Computed values

GGA-PBEsol run on ZnSbAs₂ [Cm] finished: lowest optical phonon frequency at Γ (imaginary shown as negative) = 52.27 cm^-1, electron-phonon coupling strength λ = 0.843, conduction-electron mean free path at 300 K = 5.156 nm
HSE run on stannite Cu2CdSiTe4 [I-42m], -2% uniaxial strain along [100] finished: lowest optical phonon frequency at Γ (imaginary shown as negative) = 44.49 cm^-1
MACE-MPA-0+D3(BJ) (machine-learned potential) run on CaAgAsO4 [Cmcm] finished: lowest optical phonon frequency at Γ (imaginary shown as negative) = 31.46 cm^-1
HSE run on InGa₃P₃Sb [P3m1], in the InGa₃As₃Sb lattice finished: lowest optical phonon frequency at Γ (imaginary shown as negative) = 49.10 cm^-1
r²SCAN run on rubidium cesium yttrium selenide (RbCsY₂Se₄) [P-6m2] finished: lowest optical phonon frequency at Γ (imaginary shown as negative) = 36.14 cm^-1, average high-frequency dielectric constant = 4.947, static refractive index n(0) averaged over directions = 2.224, linear birefringence (e-ray index minus o-ray index) = -0.201
HSE run on intermetallic VW [Fd-3m], +1.5% (111) biaxial strain, out-of-plane dimension fixed finished: lowest optical phonon frequency at Γ (imaginary shown as negative) = 185.2 cm^-1
DFT-LDA run on intermetallic PdSn [P6₃/mmc] finished: lowest optical phonon frequency at Γ (imaginary shown as negative) = 113.0 cm^-1
r²SCAN run on A15 V₃Ir [Pm-3n], +3% [001] uniaxial strain, lateral dimensions fixed finished: lowest optical phonon frequency at Γ (imaginary shown as negative) = 130.6 cm^-1
r²SCAN run on Ba₂Zn₄AlGaGe₂ [Amm2] finished: lowest optical phonon frequency at Γ (imaginary shown as negative) = 52.22 cm^-1
PET-MAD-S 1.6 (machine-learned potential) run on Pt3Li2 [P-3m1] finished: lowest optical phonon frequency at Γ (imaginary shown as negative) = 29.75 cm^-1
GGA-PBEsol run on Sr₄As₂ClBr [P2/m] finished: lowest optical phonon frequency at Γ (imaginary shown as negative) = 52.20 cm^-1
SevenNet-l3i5 (machine-learned potential) run on Ca₃Sc₂Cr₂As₂O₅ [I4/mmm] finished: lowest optical phonon frequency at Γ (imaginary shown as negative) = -128.4 cm^-1
MACE-MPA-0 (machine-learned potential) run on intermetallic Co₃Zn [P-6m2] finished: lowest optical phonon frequency at Γ (imaginary shown as negative) = 92.33 cm^-1
GGA-PBEsol run on In₂B₃P₂Sb₃ [Imm2], in the In₂B₃As₂Sb₃ lattice finished: lowest optical phonon frequency at Γ (imaginary shown as negative) = -28.20 cm^-1
GGA-PBEsol run on ZrPd2 [I4/mmm] finished: lowest optical phonon frequency at Γ (imaginary shown as negative) = 133.7 cm^-1
GGA-PBEsol run on RhSn2 [I4/mcm], +1% biaxial strain in the (001) plane finished: lowest optical phonon frequency at Γ (imaginary shown as negative) = 81.97 cm^-1
GGA-PBEsol run on HfMnRu2 [P4/mmm], on the lattice of NbMnRu2 finished: lowest optical phonon frequency at Γ (imaginary shown as negative) = 130.3 cm^-1
rVV10 run on zinc nitride (ZnN₆) [P2₁/c], +2% biaxial strain parallel to (001) finished: lowest optical phonon frequency at Γ (imaginary shown as negative) = 27.65 cm^-1
GGA-PBEsol run on Ga₃PAsSb [Imm2] finished: lowest optical phonon frequency at Γ (imaginary shown as negative) = 56.89 cm^-1
MACE-MPA-0 (machine-learned potential) run on NiAs-type BaO [P63/mmc], -3% biaxial strain in the (11-20) plane, other dimensions held finished: lowest optical phonon frequency at Γ (imaginary shown as negative) = 85.92 cm^-1
SevenNet-0 (machine-learned potential) run on strontium bismuth sulfide (Sr₂Bi₂S₇) [Imma] finished: lowest optical phonon frequency at Γ (imaginary shown as negative) = -159.5 cm^-1
PET-OMAD-S (machine-learned potential) run on lanthanum copper zinc silicide (La₂CuZnSi₂) [P-6m2] finished: lowest optical phonon frequency at Γ (imaginary shown as negative) = 78.76 cm^-1
HSE run on lithium zirconium selenide (LiZrSe₂) [P-3m1] finished: lowest optical phonon frequency at Γ (imaginary shown as negative) = 145.8 cm^-1
PET-OMat-S+D3(BJ) (machine-learned potential) run on KAsS₂ [P-3m1] finished: lowest optical phonon frequency at Γ (imaginary shown as negative) = 21.18 cm^-1
HSE run on InAsO4 [I41/a] finished: lowest optical phonon frequency at Γ (imaginary shown as negative) = 110.7 cm^-1
r²SCAN run on Rh4Sn3Pb5 [P-43m], +2.4% uniaxial strain along [110] finished: lowest optical phonon frequency at Γ (imaginary shown as negative) = 42.61 cm^-1
r²SCAN run on Cd₂Hg₂SeS₂Te [Pm], uniaxial [010] strain of -2% (remark: doubtful: differences from other cells or methods may come from unequal k-meshes, smearings or other settings) finished: lowest optical phonon frequency at Γ (imaginary shown as negative) = 12.57 cm^-1
r²SCAN run on calcium indium chromium fluoride (CaInCrF₆) [P312] finished: lowest optical phonon frequency at Γ (imaginary shown as negative) = 45.44 cm^-1
HSE run on Au5Pb [R32] finished: lowest optical phonon frequency at Γ (imaginary shown as negative) = 32.96 cm^-1
HSE run on MgHg2Te3 [Imm2], at 2 GPa finished: lowest optical phonon frequency at Γ (imaginary shown as negative) = 22.64 cm^-1
r²SCAN run on Pb5S4Te [R-3m], +2% biaxial strain in the (11-20) plane, other dimensions held finished: lowest optical phonon frequency at Γ (imaginary shown as negative) = -59.26 cm^-1
GGA-PBEsol run on intermetallic W₇Ni [Im-3m] finished: lowest optical phonon frequency at Γ (imaginary shown as negative) = -63.64 cm^-1